{"formula": "P63/mmc Ti(0001) on R-3m CsICl2(01-12)", "xc": "r2SCAN+rVV10", "remark": "this method failed a lab check: work of separation", "work of separation [J/m²]": 2.84}
{"formula": "NpSbTe", "sg": "P4/nmm", "xc": "DFT (LDA)", "net magnetic moment [μB per atom]": 1.22}
{"formula": "TmAgTe2", "sg": "P-421m", "xc": "DFT (r2SCAN)", "remark": "signs depend on the cell's orientation", "second-harmonic coefficient (d14) [pm/V]": -3.26}
{"formula": "α-cadmium(II) sulfate", "sg": "Pmn21", "xc": "rev-vdW-DF2", "density [g/cm³]": 4.67, "energy above competing phases [meV/atom]": -87, "experimental value": "density 4.691 g/cm³ (orthorhombic)"}
{"formula": "IrB", "sg": "P63/mmc", "xc": "DFT-PBEsol", "volume [Å³ per atom]": 10.3}
{"formula": "CoSi4", "sg": "I4/mmm", "xc": "DFT (r2SCAN)", "unscreened plasma energy of free electrons [eV]": 5.36, "least unscreened plasma energy over polarisations [eV]": 3.56, "lowest plasmon [eV]": 19.99, "sunlight absorbed by an opaque piece [%]": 42, "daylight through a 10 nm film [%]": 24, "width of hyperbolic range [eV]": 0.00}
{"formula": "La2Ru2In3", "sg": "P-1", "xc": "DFT (r2SCAN)", "bulk modulus [GPa]": 79}
{"formula": "Mg2Au8Zn", "sg": "Immm", "xc": "DFT (r2SCAN)", "interband ε2 (0.5 eV)": 153, "interband ε2 (0.75 eV)": 73, "interband ε2 (1 eV)": 50, "interband ε2 (1.25 eV)": 39, "interband ε2 (1.5 eV)": 21, "interband ε2 (2 eV)": 8.4}
{"formula": "FrGd2CuS4", "sg": "Cmcm", "xc": "r2SCAN+rVV10", "Neel temperature [K]": 9.9, "mean field temperature [K]": 15, "Curie Weiss temperature [K]": -18, "magnon bandwidth [meV]": 1.2, "fastest magnon speed [km/s]": 0.59, "slowest magnon speed [km/s]": 0.42}
{"formula": "Ag3BiCl7", "sg": "Cm", "xc": "r2SCAN+rVV10", "Neel temperature [K]": 11, "mean field temperature [K]": 16, "Curie Weiss temperature [K]": 5.8, "magnon bandwidth [meV]": 13, "fastest magnon speed [km/s]": 4.7, "slowest magnon speed [km/s]": 1.4}
{"formula": "Cs2LiMoF6", "sg": "Fm-3m", "xc": "r2SCAN+U", "calculated band gap [eV]": 4.97}
{"formula": "sulvanite copper niobium sulfide", "xc": "ensemble Monte Carlo (on r2SCAN's valleys corrected by HSE06)", "maximum drift velocity of electrons [10⁷ cm/s]": 0.47, "field at which electrons reach 90% of their maximum velocity [kV/cm]": 100, "electron mobility along the field by Monte Carlo [cm²/(V s)]": 98, "mean energy of electrons at 100 kV/cm [eV]": 0.078, "mean velocity of electrons over their first 50 nm at 100 kV/cm [10⁷ cm/s]": 0.409, "drift velocity of electrons at 100 kV/cm [10⁷ cm/s]": 0.42}
{"formula": "YGaI", "sg": "P-3m1", "case": "electrons", "xc": "r2SCAN+SOC", "remark": "The undoped crystal's own electrons and holes change the coefficient by 10 μV/K or more up to 10²⁰ per cm³ at 300 K, up to 10²¹ at 600 K and up to 10²¹ at 900 K, and the second set's often at heavier doping and lower temperature too. Those values hang on the overlap, and on giving electrons and holes the same relaxation time. r2SCAN can close a real gap. HSE06 gives these bands no gap", "Seebeck coefficient at 300 K (doping 1e+18 per cm³) [μV/K]": -45, "Seebeck coefficient at 300 K (doping 1e+19 per cm³) [μV/K]": -45, "Seebeck coefficient at 300 K (doping 1e+20 per cm³) [μV/K]": -42, "Seebeck coefficient at 300 K (doping 1e+21 per cm³) [μV/K]": -24}
{"formula": "CuPtPSe2", "sg": "Cmc21", "xc": "DFT (r2SCAN)", "states at Fermi level with spin-orbit coupling [per eV per atom]": 0.07}
{"formula": "Cu2CdSnTeSe3", "sg": "Cm", "case": "cadmium-site indium (InCd)", "xc": "hybrid DFT (HSE06)", "transition level above valence band (+1/0) [eV]": 0.60, "transition level below conduction band (+1/0) [eV]": 0.00}
{"formula": "AlTi4Se8", "sg": "F-43m", "xc": "DFT (r2SCAN)", "log moment slope with log volume": 0.65, "hydrostatic bulk modulus [GPa]": 59.4}
{"formula": "La3Mg2In4", "sg": "C2/m", "xc": "DFT (r2SCAN)", "elastic constant (C46) [GPa]": 1.7}
{"formula": "Ca2GaSe4", "sg": "P21/c", "xc": "hybrid DFT (HSE06)", "calculated band gap [eV]": 2.08}
{"formula": "K3Sr(CO3)(PO4)", "sg": "P21/m", "xc": "DFT (r2SCAN)", "electron density of states mass [m_e]": 0.64, "effective density of conduction states at 300 K [per cm³]": 1.3e+19, "distance to the next conduction band [eV]": 1.25, "hole mass [m_e]": 20, "hole density of states mass [m_e]": 17, "effective density of valence states at 300 K [per cm³]": 1.7e+21}
{"formula": "TlMn(CO3)2", "sg": "P-1", "xc": "r2SCAN+U", "calculated band gap [eV]": 1.42}
{"formula": "spinel cobalt(II,III) sulfide", "case": "(311) surface, top layer S (out of 3 S), then Co, 3 S and S, from the bulk band edges", "xc": "DFT (r2SCAN)", "surface electron affinity [eV]": 5.58}
{"formula": "SrMgCr(PO4)2", "sg": "P-1", "xc": "r2SCAN+U", "rms displacement along one axis at 0 K (Sr) [Å]": 0.042, "rms displacement along one axis at 0 K (Mg) [Å]": 0.055, "rms displacement along one axis at 0 K (Cr) [Å]": 0.042, "rms displacement along one axis at 0 K (P) [Å]": 0.040, "rms displacement along one axis at 0 K (O) [Å]": 0.058}
{"formula": "Ba6IrO2", "sg": "C2/c", "xc": "r2SCAN+rVV10", "volume [Å³ per atom]": 42.6}
{"formula": "Fe3Si4", "sg": "I4/mmm", "xc": "PBEsol+DMFT", "largest lasting moment of a d shell in the paramagnet [μB]": 0.522, "largest instantaneous moment of a d shell [μB]": 1.645, "mass enhancement of the quasiparticles": 2.034}
{"formula": "Li4Mg2HgTl", "sg": "P-4m2", "xc": "DFT (r2SCAN)", "formation energy [eV per atom]": -0.27}
{"formula": "LiSrBO3", "sg": "P21/c", "case": "geometry optimized with r2SCAN", "xc": "DD-RSH-CAM with spin-orbit coupling", "calculated band gap [eV]": 8.55, "experimental value": "LiSrBO3 (P21/c): optical gap 5.81 eV (powder, sol-gel phosphor host, Gd-doped samples studied, diffuse reflectance)"}
{"formula": "Sc2RuPdGa4", "sg": "Amm2", "xc": "DFT (r2SCAN)", "colour CIELAB (L*)": 75, "colour CIELAB (a*)": 4, "colour CIELAB (b*)": -3, "colour CIELAB (C*)": 5}
{"formula": "CeCo(PO4)2", "sg": "C2/m", "xc": "r2SCAN+U", "distance to the next valence band of its spin [eV]": 0.03}
{"formula": "Ag4CdSn", "sg": "Amm2", "xc": "DFT (r2SCAN)", "spin polarisation of the current, negative for the minority spin [%]": 0.00, "lowest plasma frequency of any direction [eV]": 6.73, "highest plasma frequency of any direction [eV]": 7.83, "resistivity times mean free path [10⁻¹⁶ Ω m²]": 11.3, "resistivity times mean free path, along the best axis [10⁻¹⁶ Ω m²]": 10.1, "resistivity times mean free path, along the worst axis [10⁻¹⁶ Ω m²]": 12.2}
{"formula": "KCuCl2", "sg": "R-3m", "xc": "r2SCAN+rVV10 shifted to the HSE06 gap", "onset of direct absorption at 1 per μm [eV]": 5.64, "calculated onset above band gap [eV]": 0.86, "onset of direct absorption at 10 per μm [eV]": 5.95, "direct absorption at 589 nm [per μm]": 0.00, "efficiency of an ideal solar cell 0.5 μm thick by direct absorption [%]": 0.0}
{"formula": "Li5NpSe5", "sg": "C2/m", "xc": "DFT (r2SCAN)", "formation energy [eV per atom]": -1.35}
{"formula": "Pd2Ag4Au3", "sg": "C2/m", "xc": "DFT (r2SCAN)", "field gradient Vzz (Pd) [×10²¹ V/m²]": 1.29, "field gradient's asymmetry (Pd)": 0.67, "quadrupole coupling size (Pd) [MHz]": 20.6, "highest NQR line (Pd) [MHz]": 5.76}